DFT results

r2SCAN with HSE06's shift predicts that glassy In-Zn-Ga-O (cation ratio In:Zn:Ga = 64:24:12) (remark: a learned potential made the glass) has a n at 633 nm of 2.131.
r2SCAN with HSE06's shift predicts that glassy SiN (atomic ratio Si:N = 86:14, 2.393 g/cm3) (remark: a learned potential made the glass; this method failed a lab check: refractive index) has a n at 633 nm of 4.036.
r2SCAN with HSE06's shift predicts that glassy Si–N–O–H (53 at.% Si, 26 at.% N, 8 at.% O and 13 at.% H, 2.185 g/cm3) (remark: a learned potential made the glass; this method failed a lab check: refractive index) has a n at 633 nm of 2.677.
r2SCAN with HSE06's shift gives glassy Si₀.₅₈₅C₀.₄₁₅:H (35 at.% H, 2.136 g/cm3) (remark: a learned potential made the glass; this method failed a lab check: refractive index) a n at 633 nm of 2.431.
r2SCAN with HSE06's shift predicts that glassy Sn-Zn-In-O (cation ratio Sn:Zn:In = 75:15:10) (remark: a learned potential made the glass) has a n at 633 nm of 2.095.
r2SCAN with HSE06's shift gives glassy InSnAlZnOx (In:Sn:Al:Zn = 47:28:18:7) (remark: a learned potential made the glass) a n at 633 nm of 2.028.
r2SCAN with HSE06's shift predicts that amorphous In94Hf6 oxide (remark: a learned potential made the glass) has a n at 633 nm of 2.137.
r2SCAN with HSE06's shift gives amorphous Ga53Sn34Si13 oxide (remark: a learned potential made the glass) a n at 633 nm of 1.915.